r2SCAN + spin-orbit coupling gives electrons in Y3AlO6 in R-3 a Seebeck coefficient at 600 K and a carrier concentration of 1e+18 cm⁻³ of -765 μV K⁻¹, a Seebeck coefficient at 600 K and a carrier concentration of 1e+19 cm⁻³ of -567 μV K⁻¹, a Seebeck coefficient at 600 K and a carrier concentration of 1e+20 cm⁻³ of -369 μV K⁻¹ and a Seebeck coefficient at 600 K and a carrier concentration of 1e+21 cm⁻³ of -175 μV K⁻¹.

HSE06 + spin-orbit coupling gives holes in B2 BaTe a Seebeck coefficient at 600 K and a carrier concentration of 1e+18 cm⁻³ of 586 μV K⁻¹, a Seebeck coefficient at 600 K and a carrier concentration of 1e+19 cm⁻³ of 390 μV K⁻¹, a Seebeck coefficient at 600 K and a carrier concentration of 1e+20 cm⁻³ of 209 μV K⁻¹ and a Seebeck coefficient at 600 K and a carrier concentration of 1e+21 cm⁻³ of 85 μV K⁻¹.